Calculated properties

r²SCAN predicts that Ru2GeHf (No. 123) has a calculated band gap Eg of 0.0 eV.
G₀W₀@r²SCAN, before the exciton gives Ba2ZnB6O12 (No. 148) a calculated Eg (G0W0, no excitonic correction) of 7.91 eV.
GGA-PBE gives a neutral lutetium-site vacancy in Lu-Pd compound LuPd3 (No. 221) (supercell of 32 atoms, under lutetium-rich conditions) (remark: doubtful: it includes the strain energy of another functional's geometry) an E_form of 5.2 eV.
DFT-LDA predicts that a sheet of Ta2SiS2 has a N(E) within ~0.2 eV of EF of 0.361 states/eV per atom.
PBE+D3(BJ) predicts that SeS5 (C2) has a mixing energy relative to Se and S in the P3121 structure of 16.43 meV per atom.
r²SCAN gives MoSi2-type Ti2Pd (No. 139) a density of 7.03 g/cm^3, a formation energy with respect to competing phases of -42 meV per atom, a cohesive energy per atom of 4.94 eV atom⁻¹ and a density of states at the Fermi level of 0.58 per eV per atom.
GGA-PBEsol predicts that calcite CaCO3 (No. 167) has a VRH shear modulus G of 32.59 GPa, an isotropic Young's modulus in the Voigt–Reuss–Hill (VRH) scheme of 86.24 GPa, a C11 of 156.8 GPa, a C12 of 64.80 GPa and a C13 of 59.79 GPa. As measured, it has a shear modulus of 31.8 GPa, a Young's modulus of 84 GPa (calcite, polycrystal, quasi-isotropic average), a C11 of 137.1 GPa (calcite, single crystal), a C12 of 57.1 GPa (calcite, single crystal, 298 K) and a C13 of 51.1 GPa (calcite).
rSCAN predicts that Ag2Se (Fm-3m) (remark: doubtful: it includes the strain energy of another functional's geometry) has an E_f of -0.1 eV atom⁻¹. Measurements on Ag2Se (P212121) find a formation enthalpy of -37.67 kJ/mol.
r²SCAN predicts that LiZrRhPb (F-43m) has an E_f of -0.6 eV atom⁻¹.
GGA-PBEsol predicts that ThGeSe (I4/mmm) has a ρ(300 K) for 8 nm × 8 nm wire of 46.3 micro-ohm cm.
Boltzmann equation in PET-MAD, on a structure that the potential relaxed and DFT didn't gives Y3AuSiSe7 (No. 173) (temperature: 300) a fractional contribution of the wave-like channel to κph at room temperature from the BTE using a machine-learning potential (MLP) of 26 %, a relative contribution of four-phonon processes to the scattering of heat-carrying modes at room temperature, from the Boltzmann transport equation with a machine-learned potential of 7 %, a Λ at κ_cum/κL = 0.5 (MLP-based phonon BTE, 300 K) of 15.3 nm, an a-axis lattice thermal conductivity at room temperature (BTE, machine-learned potential) of 0.81 W/m·K, a BTE-calculated LTC along the b axis at room temperature using a machine-learning force field (MLFF) of 0.81 W/m·K and a lattice thermal conductivity along the c axis at room temperature (BTE, MLIP) of 1.11 W/m·K.
PBE+SOC predicts that indium aluminum phosphide (InAlP2) (No. 156) (+0.8% isotropic strain within the (0001) plane) (remark: doubtful) has an electron effective mass m* of 0.37 m_0.